First-principles data

Crystal  Space group  Method  Energy separation ΔE to the next valence band [eV]
BaZnOSe  P3m1, No. 156  r²SCAN  0.00